Compound & Space group & Theory & Result \\
\hline
Ru5Mo3 & P-6m2, no. 187 & r2SCAN meta-GGA & unit-cell volume (Z = 1) 114.1 Å³ \\
Ga3AlP3As & Pmm2 & r2SCAN meta-GGA & unit-cell volume 167.3 Å³; number of atoms in the cell 8; volume per atom 20.91 Å³ \\
BaGe7As3P9 & P1, no. 1 & DFT (PBEsol) & unit-cell volume 436.7 Å³; number of atoms in the cell 20 \\
antiperovskite Cr3GaN & Pm-3m & WC & unit-cell volume 54.41 Å³; number of atoms in the cell 5; volume per atom 10.88 Å³ \\
NbTiPb2O6 & P4/mmm, no. 123 & MACE-MPA-0 (machine-learned potential) & unit-cell volume (Z = 1) 132.9 Å³ \\
WNbGe2Si2 & C2/m, no. 12 & PET-MAD-S 1.6 (machine-learned potential) & unit-cell volume 177.1 Å³; number of atoms in the cell 12 \\
Mg6SiSn2 & Immm, no. 71 & PET-OMAD-S (machine-learned potential) & unit-cell volume 431.5 Å³; number of formula units Z 2; volume per atom 23.97 Å³ \\
MnCs3H5 & I4/mcm, no. 140 & r2SCAN meta-GGA & unit-cell volume 872.3 Å³; number of atoms in the cell 36 \\